DFT results

| Formula | Space group | Theory | Calculated Eg (freestanding monolayer) [eV] |
|---|---|---|---|
| InGeSe | R-3m | optB86b-vdW | 0.71 |